Calculated properties

We ran r²SCAN on tetragonal CaRh2GaSn (P4/nmm) and found that its mean Bader effective charge Q_B of Ca is 1.45 e, its mean Bader effective charge Q_B of Rh is -0.98 e, its mean Bader effective charge Q_B of Ga is 0.30 e and its mean Bader effective charge Q_B of Sn is 0.21 e. We ran r²SCAN on hexagonal Mg4Pt2AlSi (P-6m2) and found that its mean Bader effective charge Q_B of Mg is 1.56 e, its mean Bader effective charge Q_B of Pt is -3.87 e, its mean Bader effective charge Q_B of Al is 1.59 e and its mean Bader effective charge Q_B of Si is -0.07 e. We ran r²SCAN on YIr3 (R-3m) and found that its mean Bader effective charge Q_B of Y is 1.80 e and its mean Bader effective charge Q_B of Ir is -0.60 e. When orthorhombic Ca3Ge5 (Cmcm) is calculated with r²SCAN, the mean Bader effective charge Q_B of Ca is 1.36 e and the mean Bader effective charge Q_B of Ge is -0.82 e. When triclinic C8H12NNaO10 (P-1) is calculated with r2SCAN+rVV10, the mean Bader effective charge Q_B of Na is 0.90 e, the mean Bader effective charge Q_B of C is 0.47 e, the mean Bader effective charge Q_B of O is -1.11 e, the mean Bader effective charge Q_B of N is 0.36 e and the mean Bader effective charge Q_B of H is 0.50 e. We ran r2SCAN+rVV10 on monoclinic C6H4Cu2N4S2 (P2_1/c) and found that its mean Bader effective charge Q_B of Cu is 0.71 e, its mean Bader effective charge Q_B of C is 0.55 e, its mean Bader effective charge Q_B of N is -1.35 e, its mean Bader effective charge Q_B of H is 0.11 e and its mean Bader effective charge Q_B of S is 0.13 e. We ran r2SCAN+rVV10 on hexagonal WMoSe2S2 (P-6m2) and found that its mean Bader effective charge Q_B of W is 1.48 e, its mean Bader effective charge Q_B of Mo is 1.03 e, its mean Bader effective charge Q_B of Se is -0.51 e and its mean Bader effective charge Q_B of S is -0.74 e. When W3MoSe6S2 (P3m1) is calculated with r2SCAN+rVV10, the mean Bader effective charge Q_B of W is 1.27 e, the mean Bader effective charge Q_B of Mo is 1.05 e, the mean Bader effective charge Q_B of Se is -0.56 e and the mean Bader effective charge Q_B of S is -0.75 e. We ran r2SCAN+rVV10 on cubic K6RaBr8 (Fm-3m) and found that its mean Bader effective charge Q_B of K is 0.84 e, its mean Bader effective charge Q_B of Ra is 1.56 e and its mean Bader effective charge Q_B of Br is -0.83 e. We ran r²SCAN on orthorhombic YPd6In5 (Cmmm) and found that its mean Bader effective charge Q_B of Y is 1.72 e, its mean Bader effective charge Q_B of Pd is -0.72 e and its mean Bader effective charge Q_B of In is 0.52 e. We ran r2SCAN+rVV10 on rhombohedral Sr2SeS (R3m) and found that its mean Bader effective charge Q_B of Sr is 1.50 e, its mean Bader effective charge Q_B of Se is -1.48 e and its mean Bader effective charge Q_B of S is -1.53 e. When triclinic Pm3AuO6 (P-1) is calculated with r²SCAN, the mean Bader effective charge Q_B of Pm is 2.19 e, the mean Bader effective charge Q_B of Au is 1.09 e and the mean Bader effective charge Q_B of O is -1.28 e. When triclinic Co4Ni7Pt (P-1) is calculated with r²SCAN, the mean Bader effective charge Q_B of Co is 0.19 e, the mean Bader effective charge Q_B of Ni is 0.00 e and the mean Bader effective charge Q_B of Pt is -0.74 e. We ran r²SCAN on trigonal Zr2NiPd3Al2 (P3m1) and found that its mean Bader effective charge Q_B of Zr is 1.74 e, its mean Bader effective charge Q_B of Ni is -1.37 e, its mean Bader effective charge Q_B of Pd is -1.75 e and its mean Bader effective charge Q_B of Al is 1.58 e. When orthorhombic silver tetraiodozincate (Pmn2_1) is calculated with r2SCAN+rVV10, the mean Bader effective charge Q_B of Ag is 0.33 e, the mean Bader effective charge Q_B of Zn is 0.81 e and the mean Bader effective charge Q_B of I is -0.37 e. When cubic Rb2SrPbF6 (Fm-3m) is calculated with r²SCAN, the mean Bader effective charge Q_B of Rb is 0.92 e, the mean Bader effective charge Q_B of Sr is 1.69 e, the mean Bader effective charge Q_B of Pb is 1.58 e and the mean Bader effective charge Q_B of F is -0.85 e.